1. C2H4N6O4 (P-1): r2SCAN+rVV10 calculated smallest direct band-gap energy Eg,dir 2.87 eV
2. La2VO5 (P21/c): r2SCAN+U calculated smallest direct band-gap energy Eg,dir 1.38 eV
3. HfVO4 (C2/m): r2SCAN+U calculated smallest direct band-gap energy Eg,dir 1.48 eV, calculated SOC-corrected band gap 1.43 eV
4. RbAmCl6 (C2/m): hybrid DFT (HSE06) calculated smallest direct band-gap energy Eg,dir 1.46 eV
5. C17H15CuNO4 (P-1): r2SCAN+rVV10 calculated smallest direct band-gap energy Eg,dir 1.47 eV
6. CuNiInF6 (P-31c): hybrid DFT (HSE06) calculated smallest direct band-gap energy Eg,dir 1.47 eV
7. Ca3AlN3 (P21/c): hybrid DFT (HSE06) calculated smallest direct band-gap energy Eg,dir 3.77 eV
8. Na2PbNpCl8 (P2/m): hybrid DFT (HSE06) calculated smallest direct band-gap energy Eg,dir 2.14 eV
9. CuInHfSeS2 (Cmcm): hybrid DFT (HSE06) calculated smallest direct band-gap energy Eg,dir 1.45 eV, calculated SOC-corrected band gap 1.24 eV, calculated direct band gap with SOC 1.42 eV
10. Rb3AlS3 (C2/m): hybrid DFT (HSE06) calculated smallest direct band-gap energy Eg,dir 3.87 eV, calculated SOC-corrected band gap 3.83 eV
11. BaCe2AgS5 (I4/mcm): DFT (r2SCAN) calculated smallest direct band-gap energy Eg,dir 0.23 eV
12. K2SiAs2 (Ibam): hybrid DFT (HSE06) calculated smallest direct band-gap energy Eg,dir 2.08 eV